- titanium silicon carbide MAX phase: SCAN net moment per formula unit 0.00 μB
- BaAl2O4 (Pmmn): DFT-r2SCAN total magnetic moment 0.00 μB per formula unit
- NaMo2O4 (Fd-3m): DFT-PBEsol (remark: not the ground state) total magnetic moment per formula unit 2.76 μB
- FeCoB (Cm): DFT-PBE (remark: another spin order may be lower) magnetic moment per formula unit 2.97 μB
- Nb₂TiCrN₄ (Imma): DFT-PBEsol (remark: another spin order may be lower) total spin moment 2.2 μB/formula unit
- Sr₂GaSi₃ (P6̄m2): DFT-r2SCAN net moment 0.00 μB/formula unit
- SrPbMn₄O₆ (Cmmm): r2SCAN+rVV10 (remark: another spin order may be lower) net magnetic moment 16.13 μB per formula unit
- KPt₂Ga₂ (P3̄m1): DFT-r2SCAN magnetic moment 0.00 μB per formula unit
- Fe₃GaBi (R3̄m): DFT-PBEsol (remark: another spin order may be lower) net magnetisation 6.29 μB per formula unit
- K2NaIrO6 (Fm-3m): DFT-r2SCAN net moment m per formula unit 0.00 μB
- LiRh₃Fe₂O₈ (R3m): DFT-r2SCAN net moment 0.00 μB/formula unit
- CaAgAs (Pnma): r2SCAN+rVV10 total spin moment 0.00 μB per formula unit
- BaSr14La (P4/mmm): DFT-r2SCAN magnetic moment per formula unit 0.77 μB
- CaMo6S8 (R-3): r2SCAN+rVV10 net moment m per formula unit 0.00 μB
- FeNbCl₆ (C2): r2SCAN+U (remark: the magnetic order is undecided) net moment m per formula unit 3.00 μB
- Hg₃AsS₄Cl (P6₃mc): DFT-PBE net magnetic moment 0.00 μB per formula unit